First-principles data

Ba3Pd2Ga4 in P-6m2
functional: DFT-r2SCAN
energy above hull: 81 meV/atom
cohesive energy: 3.43 eV/atom
states at Fermi level: 0.62 per eV per atom
unenhanced Sommerfeld coefficient: 13.05 mJ/(mol K²)
density: 5.96 g/cm³

Ba2SrCaCu in P4/mmm
functional: DFT-r2SCAN
energy above hull: 88 meV/atom
cohesive energy: 2.34 eV/atom
states at Fermi level: 0.79 per eV per atom
unenhanced Sommerfeld coefficient: 9.25 mJ/(mol K²)
density: 3.20 g/cm³

NbVWMo2 in P21/m
functional: DFT-r2SCAN
energy above hull: 48 meV/atom
cohesive energy: 6.14 eV/atom
states at Fermi level: 0.53 per eV per atom
unenhanced Sommerfeld coefficient: 6.20 mJ/(mol K²)
density: 11.04 g/cm³
formation energy with spin-orbit coupling: -0.068 eV/atom

Sc3Ni2Zn4 in C2/m
functional: DFT-r2SCAN
energy above hull: 53 meV/atom
cohesive energy: 3.43 eV/atom
states at Fermi level: 0.57 per eV per atom
unenhanced Sommerfeld coefficient: 12.06 mJ/(mol K²)
density: 5.96 g/cm³

Ag2F5 in C2/c
functional: DFT-r2SCAN
energy above hull: 53 meV/atom
cohesive energy: 2.65 eV/atom
states at Fermi level: 0.30 per eV per atom
unenhanced Sommerfeld coefficient: 4.90 mJ/(mol K²)
density: 5.12 g/cm³

PdPt3Ga2 in Pmc21
functional: DFT-r2SCAN
energy above hull: 0.0 meV/atom
cohesive energy: 5.08 eV/atom
states at Fermi level: 0.41 per eV per atom
unenhanced Sommerfeld coefficient: 5.88 mJ/(mol K²)
density: 15.51 g/cm³
formation energy with spin-orbit coupling: -0.578 eV/atom

Sc2CuGa3 in Fmmm
functional: DFT-r2SCAN
energy above hull: 27 meV/atom
cohesive energy: 4.01 eV/atom
states at Fermi level: 0.60 per eV per atom
unenhanced Sommerfeld coefficient: 8.52 mJ/(mol K²)
density: 5.90 g/cm³

Sr3Rh3As2 in Pnma
functional: DFT-r2SCAN
energy above hull: 42 meV/atom
cohesive energy: 4.24 eV/atom
states at Fermi level: 0.36 per eV per atom
unenhanced Sommerfeld coefficient: 6.72 mJ/(mol K²)
density: 6.62 g/cm³

CuPtSe3 in C2/m
functional: DFT-r2SCAN
energy above hull: 69 meV/atom
cohesive energy: 3.72 eV/atom
states at Fermi level: 0.56 per eV per atom
unenhanced Sommerfeld coefficient: 6.55 mJ/(mol K²)
density: 8.12 g/cm³
formation energy with spin-orbit coupling: -0.286 eV/atom

CrMnSi2 in P21
functional: DFT-r2SCAN
energy above hull: 42 meV/atom
cohesive energy: 4.27 eV/atom
states at Fermi level: 0.20 per eV per atom
unenhanced Sommerfeld coefficient: 1.92 mJ/(mol K²)
density: 5.70 g/cm³

Sc2SbSe in P-6m2
functional: DFT-r2SCAN
energy above hull: 44 meV/atom
cohesive energy: 4.73 eV/atom
states at Fermi level: 0.45 per eV per atom
unenhanced Sommerfeld coefficient: 4.28 mJ/(mol K²)
density: 5.15 g/cm³
formation energy with spin-orbit coupling: -1.449 eV/atom

K2Hg2F7 in Cmmm
functional: DFT-r2SCAN
energy above hull: 82 meV/atom
cohesive energy: 2.76 eV/atom
states at Fermi level: 0.54 per eV per atom
unenhanced Sommerfeld coefficient: 14.0 mJ/(mol K²)
density: 5.54 g/cm³
formation energy with spin-orbit coupling: -1.966 eV/atom

TaRu3 in Pm-3m
functional: DFT-r2SCAN
energy above hull: 65 meV/atom
cohesive energy: 6.91 eV/atom
states at Fermi level: 1.02 per eV per atom
unenhanced Sommerfeld coefficient: 9.64 mJ/(mol K²)
density: 13.85 g/cm³
formation energy with spin-orbit coupling: -0.205 eV/atom

Mn4PuS8 in R-3m
functional: DFT-r2SCAN
energy above hull: 53 meV/atom
cohesive energy: 4.14 eV/atom
states at Fermi level: 0.46 per eV per atom
unenhanced Sommerfeld coefficient: 14.0 mJ/(mol K²)
density: 4.27 g/cm³
formation energy with spin-orbit coupling: -1.072 eV/atom

Sr3NiIn3Ge2 in P-62m
functional: DFT-r2SCAN
energy above hull: 103 meV/atom
cohesive energy: 3.29 eV/atom
states at Fermi level: 0.37 per eV per atom
unenhanced Sommerfeld coefficient: 7.92 mJ/(mol K²)
density: 5.99 g/cm³

Au4AlP10 in R3m
functional: DFT-r2SCAN
energy above hull: 36 meV/atom
cohesive energy: 3.59 eV/atom
states at Fermi level: 0.27 per eV per atom
unenhanced Sommerfeld coefficient: 9.4 mJ/(mol K²)
density: 6.62 g/cm³
formation energy with spin-orbit coupling: -0.190 eV/atom

Li2UNb3N6 in C2/m
functional: DFT-r2SCAN
energy above hull: 28 meV/atom
cohesive energy: 6.06 eV/atom
states at Fermi level: 0.27 per eV per atom
unenhanced Sommerfeld coefficient: 7.7 mJ/(mol K²)
density: 7.83 g/cm³
formation energy with spin-orbit coupling: -1.353 eV/atom

La3SeS2 in P-3m1
functional: r2SCAN+rVV10
energy above hull: 3 meV/atom
cohesive energy: 5.99 eV/atom
states at Fermi level: 0.58 per eV per atom
unenhanced Sommerfeld coefficient: 8.16 mJ/(mol K²)
density: 5.92 g/cm³

Nb2Rh3Pt3 in Pmmm
functional: DFT-r2SCAN
energy above hull: 6 meV/atom
cohesive energy: 6.44 eV/atom
states at Fermi level: 0.50 per eV per atom
unenhanced Sommerfeld coefficient: 9.44 mJ/(mol K²)
density: 14.92 g/cm³
formation energy with spin-orbit coupling: -0.656 eV/atom

Cu5Al in C2/m
functional: DFT-r2SCAN
energy above hull: 8 meV/atom
cohesive energy: 3.97 eV/atom
states at Fermi level: 0.28 per eV per atom
unenhanced Sommerfeld coefficient: 3.96 mJ/(mol K²)
density: 8.04 g/cm³

Ca2CoRhN2 in Pmmm
functional: DFT-r2SCAN
energy above hull: 1 meV/atom
cohesive energy: 4.70 eV/atom
states at Fermi level: 0.32 per eV per atom
unenhanced Sommerfeld coefficient: 4.50 mJ/(mol K²)
density: 4.81 g/cm³

VCo3Pt12 in P4/mmm
functional: DFT-r2SCAN
energy above hull: 4 meV/atom
cohesive energy: 5.67 eV/atom
states at Fermi level: 0.91 per eV per atom
unenhanced Sommerfeld coefficient: 34.2 mJ/(mol K²)
density: 18.31 g/cm³
formation energy with spin-orbit coupling: -0.220 eV/atom

Ca3BiP in P2/m
functional: r2SCAN+rVV10
energy above hull: 64 meV/atom
cohesive energy: 3.71 eV/atom
states at Fermi level: 0.014 per eV per atom
unenhanced Sommerfeld coefficient: 0.15 mJ/(mol K²)
density: 3.95 g/cm³
formation energy with spin-orbit coupling: -1.146 eV/atom

ScPdPt in Cmcm
functional: DFT-r2SCAN
energy above hull: 39 meV/atom
cohesive energy: 5.65 eV/atom
states at Fermi level: 0.38 per eV per atom
unenhanced Sommerfeld coefficient: 2.67 mJ/(mol K²)
density: 11.26 g/cm³
formation energy with spin-orbit coupling: -1.019 eV/atom

Ti4Ni5Zn in P4/mmm
functional: DFT-r2SCAN
energy above hull: 70 meV/atom
cohesive energy: 4.69 eV/atom
states at Fermi level: 1.08 per eV per atom
unenhanced Sommerfeld coefficient: 25.5 mJ/(mol K²)
density: 7.03 g/cm³

Y5HfSb6 in C2/m
functional: r2SCAN+rVV10
energy above hull: 27 meV/atom
cohesive energy: 5.02 eV/atom
states at Fermi level: 0.21 per eV per atom
unenhanced Sommerfeld coefficient: 5.9 mJ/(mol K²)
density: 6.60 g/cm³
formation energy with spin-orbit coupling: -1.255 eV/atom

LiMgPtSb in F-43m
functional: DFT-r2SCAN
energy above hull: 132 meV/atom
cohesive energy: 3.54 eV/atom
states at Fermi level: 0.08 per eV per atom
unenhanced Sommerfeld coefficient: 0.76 mJ/(mol K²)
density: 8.50 g/cm³
formation energy with spin-orbit coupling: -0.642 eV/atom

Li2AuSn in F-43m
functional: DFT-r2SCAN
energy above hull: 0.0 meV/atom
cohesive energy: 3.01 eV/atom
states at Fermi level: 0.24 per eV per atom
unenhanced Sommerfeld coefficient: 2.32 mJ/(mol K²)
density: 8.05 g/cm³
formation energy with spin-orbit coupling: -0.559 eV/atom

Cr2RuIr9 in P4/mmm
functional: DFT-r2SCAN
energy above hull: 5 meV/atom
cohesive energy: 6.62 eV/atom
states at Fermi level: 0.76 per eV per atom
unenhanced Sommerfeld coefficient: 21.5 mJ/(mol K²)
density: 19.26 g/cm³
formation energy with spin-orbit coupling: -0.177 eV/atom

ordered PtTe0.5Se0.5 in R3m
functional: r2SCAN+rVV10
energy above hull: 53 meV/atom
cohesive energy: 4.69 eV/atom
states at Fermi level: 0.48 per eV per atom
unenhanced Sommerfeld coefficient: 2.26 mJ/(mol K²)
density: 11.67 g/cm³
formation energy with spin-orbit coupling: -0.309 eV/atom

NiPd4 in R-3m
functional: DFT-r2SCAN
energy above hull: 7 meV/atom
cohesive energy: 4.22 eV/atom
states at Fermi level: 0.79 per eV per atom
unenhanced Sommerfeld coefficient: 9.30 mJ/(mol K²)
density: 11.28 g/cm³

MgHfAu4 in C2/m
functional: DFT-r2SCAN
energy above hull: 0.0 meV/atom
cohesive energy: 4.21 eV/atom
states at Fermi level: 0.30 per eV per atom
unenhanced Sommerfeld coefficient: 4.26 mJ/(mol K²)
density: 15.25 g/cm³
formation energy with spin-orbit coupling: -0.601 eV/atom